{"formula": "La2PdIrO6", "sg": "P21/m", "xc": "DFT (r2SCAN)", "volume of the unit cell [Å³]": 269.2, "number of atoms in the cell": 20}
{"formula": "Zr2SnO6", "sg": "P42/mnm", "xc": "r2SCAN+rVV10", "unit cell volume [Å³]": 226.1, "number of formula units Z": 2}
{"formula": "orthorhombic WZrO4F2", "sg": "Pmmm", "xc": "RPBE", "volume of the conventional unit cell [Å³]": 131.1, "number of atoms in the cell": 8}
{"formula": "hexagonal Al2LaP", "sg": "P6222", "xc": "MACE-MPA-0 (machine-learned potential)", "volume of the conventional unit cell [Å³]": 261.1, "number of formula units Z": 3}
{"formula": "tetragonal InCuAg", "sg": "I4/mmm", "xc": "DFT-PBEsol", "volume of the unit cell (Z = 4) [Å³]": 209.9, "volume per atom [Å³]": 17.49}
{"formula": "tetragonal YLaN2", "sg": "P4/mmm", "xc": "DFT-PBEsol", "conventional cell volume (Z = 1) [Å³]": 65.15}
{"formula": "monoclinic TcNa2O3", "sg": "C2/m", "xc": "DFT (r2SCAN)", "cell volume V (24 atoms) [Å³]": 271.2}
{"formula": "cubic AlPd4U", "sg": "F-43m", "xc": "DFT (r2SCAN)", "volume of the unit cell [Å³]": 411.9, "number of formula units Z": 4}
{"formula": "monoclinic TiSnSe3Te", "sg": "Cm", "xc": "r2SCAN+rVV10", "unit-cell volume [Å³]": 316.1, "number of formula units Z": 2}
{"formula": "tetragonal ZnHg2Te3", "sg": "I-4m2", "xc": "Stillinger-Weber (force field)", "unit cell volume (Z = 2) [Å³]": 381.7}
{"formula": "rhombohedral WCu2Br6", "sg": "R-3", "xc": "rVV10", "remark": "doubtful", "unit cell volume (hexagonal axes) [Å³]": 703.5, "number of atoms in the cell": 27}
{"formula": "GdAg18Rh5F36", "sg": "C2/m", "xc": "DFT (r2SCAN)", "unit-cell volume [Å³]": 1697, "number of formula units Z": 2, "volume per atom [Å³]": 14.14}
{"formula": "orthorhombic mercury dibromide", "sg": "Pnma", "xc": "r2SCAN+rVV10", "unit cell volume (Z = 4) [Å³]": 373.0}
{"formula": "trigonal Ti3Zn2O8", "sg": "P3", "xc": "DFT (r2SCAN)", "unit cell volume [Å³]": 179.4, "number of formula units Z": 1}
{"formula": "tetragonal AlHg2CuTe4", "sg": "I-4", "xc": "DFT (r2SCAN)", "cell volume V (16 atoms) [Å³]": 497.8}
{"formula": "orthorhombic Ru4Sr2Ge2AsP", "sg": "Amm2", "xc": "hybrid DFT (HSE06)", "cell volume [Å³]": 372.5, "number of atoms in the cell": 20}
{"formula": "orthorhombic Hg2BaSb2", "sg": "Pnma", "xc": "DFT (r2SCAN)", "unit-cell volume (20 atoms) [Å³]": 635.2}
{"formula": "orthorhombic Cd3AuPd4", "sg": "Pmmm", "xc": "DFT (r2SCAN)", "conventional cell volume [Å³]": 133.6, "number of formula units Z": 1}
{"formula": "orthorhombic TaW", "sg": "Cmmm", "xc": "EAM (force field)", "cell volume V [Å³]": 67.06, "number of atoms in the cell": 4, "volume per atom [Å³]": 16.77}
{"formula": "orthorhombic CdCa2GeO5", "sg": "Pmm2", "xc": "DFT (r2SCAN)", "unit cell volume [Å³]": 179.7, "number of atoms in the cell": 9}
{"formula": "monoclinic C7H4N2O2Se", "sg": "P21", "xc": "r2SCAN+rVV10", "cell volume (32 atoms) [Å³]": 371.8}
{"formula": "rhombohedral HgMgSe2", "sg": "R3m", "xc": "RPBE+U", "unit cell volume (hexagonal axes) [Å³]": 358.5, "number of formula units Z": 3, "volume per atom [Å³]": 29.87}
{"formula": "monoclinic potassium metatantalate", "sg": "C2/c", "xc": "DFT-PBEsol", "cell volume [Å³]": 638.6, "number of formula units Z": 8}
{"formula": "triclinic C10Br22", "sg": "P-1", "xc": "rVV10", "remark": "doubtful: the cells may differ in a second way, such as a distortion that only some of them made, so their differences needn't come from the stated change", "volume of the conventional unit cell [Å³]": 783.5, "number of atoms in the cell": 32}